Computed values

When a (100) slab of Y5Si2Sb2 (space group Cmce, no. 64) is calculated with r2SCAN meta-GGA, the vacuum work function is 4.14 eV.

We ran r2SCAN meta-GGA on a (10-11) slab of rhombohedral CuTi2S4 (terminated by 2 S over Ti) and found that its vacuum work function is 4.31 eV.

We ran r2SCAN meta-GGA on a (02-21) slab of gamma2-Cr5Al8 (terminated by Al over 2 Cr) and found that its vacuum work function is 4.46 eV.

We ran r2SCAN meta-GGA on a (111) slab of antiperovskite Y3SnC (terminated by C over Y3Sn) and found that its vacuum work function is 4.11 eV.

We ran r2SCAN meta-GGA on a (110) slab of L12 Mn3Ge (terminated by MnGe over 2 Mn) and found that its vacuum work function is 4.01 eV.

When a (001) slab of AcSn3 (space group I4/mmm, no. 139) is calculated with r2SCAN meta-GGA, the vacuum work function is 4.32 eV.

We ran r2SCAN meta-GGA on a (10-11) slab of Nb2GaC MAX phase (terminated by half a plane of C over Ga) and found that its vacuum work function is 4.28 eV.

We ran r2SCAN meta-GGA on the (101) surface of Fe2Pt3 (space group Fdd2) (ending in Pt over FePt) and found that its vacuum work function is 5.03 eV.

We ran r2SCAN meta-GGA on a (201) slab of Th3Ge2 (space group P4/mbm, no. 127) and found that its vacuum work function is 3.32 eV.

When a (105) slab of Sr2Cu6P5 (space group I4/mmm, no. 139) is calculated with r2SCAN meta-GGA, the vacuum work function is 4.12 eV.

Measurements on Cu3Ge (Pmmn) find a work function of 4.47 eV (epitaxial film on sapphire, average value, Kelvin probe force microscopy). When the (010) surface of ε1-Cu3Ge (space group Pmmn) (ending in half a plane of CuGe over 2 Cu) is calculated with r2SCAN meta-GGA, the vacuum work function is 4.54 eV.

We ran r²SCAN+rVV10 on a (100) slab of BaSr3Ir (space group P2_1, no. 4) (terminated by 2 Sr over Ir) and found that its vacuum work function is 2.56 eV.

We ran HSE06 hybrid DFT on the (101) surface of HfV2Ga4 (space group I4/mmm) (4.0 Å film) and found that its vacuum work function is 4.64 eV.

We ran r2SCAN meta-GGA on a (10-14) slab of YHfN2 (space group R-3m, no. 166) and found that its vacuum work function is 1.61 eV.

When the (110) surface of Hf3Cu4Sn4 (space group P-43m) is calculated with r2SCAN meta-GGA, the vacuum work function is 4.27 eV.

We ran r2SCAN meta-GGA on the (31-2) surface of FeGe (space group C2/m) and found that its vacuum work function is 4.58 eV.

We ran r2SCAN meta-GGA on a (101) slab of Ni3B (space group Pnma, no. 62) (no spin) and found that its vacuum work function is 4.72 eV.

We ran DFT (PBEsol) on a (01-12) slab of Ti5Al2C3 (space group R-3m, no. 166) and found that its vacuum work function is 4.02 eV.

We ran r2SCAN meta-GGA on the (10-13) surface of LaNi3Ge2 (space group P63/mmc) (no spin) and found that its vacuum work function is 3.70 eV.

We ran HSE06 hybrid DFT on a (10-10) slab of TiCu2 (about 7 Å thick, with Ir for the outermost Cu) and found that its vacuum work function is 5.12 eV.

When a (131) slab of Mn5B6 (space group Cmmm, no. 65) (terminated by B over Mn2B2) is calculated with r2SCAN meta-GGA, the vacuum work function is 4.82 eV.

When a (110) slab of WMn2Ga (space group Fm-3m, no. 225) (6.2 Å film) is calculated with HSE06 hybrid DFT (remark: doubtful), the vacuum work function is 4.81 eV.

We ran r2SCAN meta-GGA on the (110) surface of Cu3AsSeS3 (space group Cm) (ending in Se over Cu) and found that its vacuum work function is 5.56 eV.

When a (0001) slab of Sn4P3 (space group R-3m, no. 166) (terminated by Sn over P) is calculated with r2SCAN meta-GGA, the vacuum work function is 4.61 eV.

When a (010) slab of SmRhBi (space group Pnma, no. 62) is calculated with r²SCAN+rVV10, the vacuum work function is 3.88 eV.

We ran r2SCAN meta-GGA on a (110) slab of TiNbFe4 (space group F-43m, no. 216) (terminated by half a plane of Fe over TiNbFe2) and found that its vacuum work function is 4.10 eV.

We ran r2SCAN meta-GGA on a (10-11) slab of Nb3O (space group R-3c, no. 167) and found that its vacuum work function is 3.63 eV.

We ran r²SCAN+rVV10 on a (131) slab of Ge5Te6 (space group C2/m, no. 12) (terminated by Ge3Te3 (out of Ge5Te6) over Ge5Te6) and found that its vacuum work function is 4.83 eV.

When a (10-14) slab of SrZrP2 (space group R-3m, no. 166) is calculated with r2SCAN meta-GGA, the vacuum work function is 3.80 eV.

When a (011) slab of La3B2N4 (space group Immm, no. 71) (terminated by La over N) is calculated with r2SCAN meta-GGA, the vacuum work function is 2.80 eV.

We ran r2SCAN meta-GGA on the (001) surface of Zn3Al5 (space group P4/mmm) (ending in Al over Al, Al, Al and Al) and found that its vacuum work function is 4.34 eV.

When a (10-10) slab of HoY3 (space group P6_3/mmc, no. 194) is calculated with r2SCAN meta-GGA, the vacuum work function is 3.27 eV.